Calculations on Ca₃Y₃MgSe₈ in R3̄m, no. 166 with r2SCAN+rVV10 yield a principal component of the electric field gradient at the magnesium site of -0.04 ×10²¹ V/m². Calculations on C₁₃H₁₁FeNO in P1̄, no. 2 with r2SCAN+rVV10 yield a principal component of the electric field gradient at the nitrogen site of -7.80 ×10²¹ V/m², a (Vxx − Vyy)/Vzz at the N site of 0.28, a N NQCC (absolute value) of 3.86 MHz, a highest-frequency N NQR line of 3.16 MHz, a principal component of the electric field gradient at the iron site of 10.4 ×10²¹ V/m² and a (Vxx − Vyy)/Vzz at the Fe site of 0.25. Calculations on Ca6PtO8 in Fm-3m with r2SCAN meta-GGA yield a principal component of the electric field gradient at the calcium site of 2.97 ×10²¹ V/m², a (Vxx − Vyy)/Vzz at the Ca site of 0.52, a Ca NQCC (absolute value) of 2.93 MHz, a highest-frequency Ca NQR line of 0.611 MHz and a principal component of the electric field gradient at the platinum site of 0.00 ×10²¹ V/m². Calculations on Ti₅In₄ in I4/mmm, no. 139 with r2SCAN meta-GGA yield a principal component of the electric field gradient at the indium site of -7.82 ×10²¹ V/m², a (Vxx − Vyy)/Vzz at the In site of 0.04, an In NQCC (absolute value) of 146 MHz and a highest-frequency In NQR line of 24.3 MHz. Calculations on Hf6ZnAs2 in P-62m with r2SCAN meta-GGA yield a principal component of the electric field gradient at the zinc site of -5.38 ×10²¹ V/m², a (Vxx − Vyy)/Vzz at the Zn site of 0.00, a Zn NQCC (absolute value) of 15.9 MHz, a highest-frequency Zn NQR line of 4.76 MHz, a principal component of the electric field gradient at the arsenic site of 0.77 ×10²¹ V/m² and a (Vxx − Vyy)/Vzz at the As site of 0.00. With r2SCAN meta-GGA, we obtain for Hf₂Fe₂Ge₂C in C2/m, no. 12 a principal component of the electric field gradient at the hafnium site of 11.2 ×10²¹ V/m², a (Vxx − Vyy)/Vzz at the Hf site of 0.55, a Hf NQCC (absolute value) of 909 MHz, a highest-frequency Hf NQR line of 189 MHz, a principal component of the electric field gradient at the iron site of -5.24 ×10²¹ V/m² and a (Vxx − Vyy)/Vzz at the Fe site of 0.69. Calculations on cementite-type Ni₃C with r2SCAN meta-GGA yield a principal component of the electric field gradient at the carbon site of 0.92 ×10²¹ V/m² and a (Vxx − Vyy)/Vzz at the C site of 0.91. Calculations on KMgNiAtO₆ in P312, no. 149 with r2SCAN+U yield a principal component of the electric field gradient at the astatine site of 7.95 ×10²¹ V/m², a (Vxx − Vyy)/Vzz at the At site of 0.00, a principal component of the electric field gradient at the oxygen site of 13.4 ×10²¹ V/m², a (Vxx − Vyy)/Vzz at the O site of 0.30, an O NQCC (absolute value) of 8.31 MHz and a highest-frequency O NQR line of 2.45 MHz. With r2SCAN meta-GGA, we obtain for LiBaClF₂ in Cmcm, no. 63 a principal component of the electric field gradient at the fluorine site of 0.92 ×10²¹ V/m² and a (Vxx − Vyy)/Vzz at the F site of 0.25. With r2SCAN+rVV10, we obtain for C₈H₆O₅Zn in C2/c, no. 15 a principal component of the electric field gradient at the zinc site of -5.55 ×10²¹ V/m², a (Vxx − Vyy)/Vzz at the Zn site of 0.50, a Zn NQCC (absolute value) of 16.4 MHz and a highest-frequency Zn NQR line of 4.70 MHz. With r2SCAN meta-GGA, we obtain for Th₂Cu in I4/mcm, no. 140 a principal component of the electric field gradient at the thorium site of -41.8 ×10²¹ V/m², a (Vxx − Vyy)/Vzz at the Th site of 0.08, a Th NQCC (absolute value) of 3140 MHz, a highest-frequency Th NQR line of 941 MHz, a principal component of the electric field gradient at the copper site of -0.39 ×10²¹ V/m² and a (Vxx − Vyy)/Vzz at the Cu site of 0.00. Calculations on Zr₂IrPdCu₂Al₂ in P4̄m2, no. 115 with r2SCAN meta-GGA yield a principal component of the electric field gradient at the zirconium site of 2.43 ×10²¹ V/m², a (Vxx − Vyy)/Vzz at the Zr site of 0.92, a Zr NQCC (absolute value) of 10.3 MHz, a highest-frequency Zr NQR line of 2.77 MHz, a principal component of the electric field gradient at the palladium site of -1.18 ×10²¹ V/m² and a (Vxx − Vyy)/Vzz at the Pd site of 0.00. Calculations on TaMnSi in P6̄2m, no. 189 with r2SCAN meta-GGA yield a principal component of the electric field gradient at the tantalum site of -7.18 ×10²¹ V/m², a (Vxx − Vyy)/Vzz at the Ta site of 0.34, a Ta NQCC (absolute value) of 550 MHz, a highest-frequency Ta NQR line of 116 MHz, a principal component of the electric field gradient at the manganese site of 0.97 ×10²¹ V/m² and a (Vxx − Vyy)/Vzz at the Mn site of 0.03. With r2SCAN meta-GGA, we obtain for HfNbGe in Pnma a principal component of the electric field gradient at the hafnium site of 4.39 ×10²¹ V/m², a (Vxx − Vyy)/Vzz at the Hf site of 0.39, a Hf NQCC (absolute value) of 358 MHz, a highest-frequency Hf NQR line of 75.5 MHz, a principal component of the electric field gradient at the niobium site of -2.47 ×10²¹ V/m² and a (Vxx − Vyy)/Vzz at the Nb site of 0.06. Calculations on KTlBaF₆ in P3̄1c, no. 163 with r2SCAN meta-GGA yield a principal component of the electric field gradient at the potassium site of 1.70 ×10²¹ V/m², a (Vxx − Vyy)/Vzz at the K site of 0.00, a K NQCC (absolute value) of 2.48 MHz, a highest-frequency K NQR line of 1.24 MHz, a principal component of the electric field gradient at the thallium site of 5.04 ×10²¹ V/m² and a (Vxx − Vyy)/Vzz at the Tl site of 0.00. With r2SCAN meta-GGA, we obtain for Cr₄SnSe₈ in F4̄3m, no. 216 a principal component of the electric field gradient at the chromium site of -1.16 ×10²¹ V/m², a (Vxx − Vyy)/Vzz at the Cr site of 0.00, a Cr NQCC (absolute value) of 4.22 MHz, a highest-frequency Cr NQR line of 2.11 MHz and a principal component of the electric field gradient at the tin site of 0.00 ×10²¹ V/m². Calculations on ScGeMoO₆ in P4₂nm, no. 102 with r2SCAN+U yield a principal component of the electric field gradient at the scandium site of 2.96 ×10²¹ V/m², a (Vxx − Vyy)/Vzz at the Sc site of 0.99, a Sc NQCC (absolute value) of 15.7 MHz, a highest-frequency Sc NQR line of 3.01 MHz, a principal component of the electric field gradient at the germanium site of -3.14 ×10²¹ V/m² and a (Vxx − Vyy)/Vzz at the Ge site of 0.97. With r2SCAN meta-GGA, we obtain for TlCuHfSeS₂ in Cmcm, no. 63 a principal component of the electric field gradient at the sulfur site of 2.71 ×10²¹ V/m², a (Vxx − Vyy)/Vzz at the S site of 0.26, a S NQCC (absolute value) of 4.54 MHz and a highest-frequency S NQR line of 2.30 MHz. Calculations on Zr₄InC₂As in P6̄m2, no. 187 with r2SCAN meta-GGA yield a principal component of the electric field gradient at the indium site of -26.9 ×10²¹ V/m², a (Vxx − Vyy)/Vzz at the In site of 0.00, an In NQCC (absolute value) of 503 MHz, a highest-frequency In NQR line of 83.8 MHz, a principal component of the electric field gradient at the carbon site of 0.17 ×10²¹ V/m² and a (Vxx − Vyy)/Vzz at the C site of 0.00. With r2SCAN meta-GGA, we obtain for Sc₂PTe in P6₃/mmc, no. 194 a principal component of the electric field gradient at the scandium site of -0.17 ×10²¹ V/m², a (Vxx − Vyy)/Vzz at the Sc site of 0.00, a Sc NQCC (absolute value) of 0.905 MHz, a highest-frequency Sc NQR line of 0.194 MHz, a principal component of the electric field gradient at the phosphorus site of 0.48 ×10²¹ V/m² and a (Vxx − Vyy)/Vzz at the P site of 0.00. With r2SCAN meta-GGA, we obtain for Ba₂Au₄In₃Ga in P4̄m2, no. 115 a principal component of the electric field gradient at the barium site of 1.20 ×10²¹ V/m², a (Vxx − Vyy)/Vzz at the Ba site of 0.11, a Ba NQCC (absolute value) of 6.86 MHz, a highest-frequency Ba NQR line of 3.44 MHz, a principal component of the electric field gradient at the gallium site of -1.60 ×10²¹ V/m² and a (Vxx − Vyy)/Vzz at the Ga site of 0.00. With r2SCAN meta-GGA, we obtain for PdCuAl₂ in P4/mmm, no. 123 a principal component of the electric field gradient at the palladium site of 0.79 ×10²¹ V/m², a (Vxx − Vyy)/Vzz at the Pd site of 0.00, a Pd NQCC (absolute value) of 12.7 MHz, a highest-frequency Pd NQR line of 3.80 MHz, a principal component of the electric field gradient at the copper site of -1.17 ×10²¹ V/m² and a (Vxx − Vyy)/Vzz at the Cu site of 0.00. Calculations on ZnMnF₅ in P2₁/c, no. 14 with r2SCAN+U yield a principal component of the electric field gradient at the zinc site of 3.04 ×10²¹ V/m², a (Vxx − Vyy)/Vzz at the Zn site of 0.19, a Zn NQCC (absolute value) of 8.98 MHz, a highest-frequency Zn NQR line of 2.67 MHz, a principal component of the electric field gradient at the manganese site of -5.31 ×10²¹ V/m² and a (Vxx − Vyy)/Vzz at the Mn site of 0.18. Calculations on RbKPtS2 in Imm2 with r2SCAN+rVV10 yield a principal component of the electric field gradient at the rubidium site of 3.96 ×10²¹ V/m², a (Vxx − Vyy)/Vzz at the Rb site of 0.57, a Rb NQCC (absolute value) of 12.8 MHz, a highest-frequency Rb NQR line of 6.73 MHz, a principal component of the electric field gradient at the potassium site of 1.28 ×10²¹ V/m² and a (Vxx − Vyy)/Vzz at the K site of 0.97.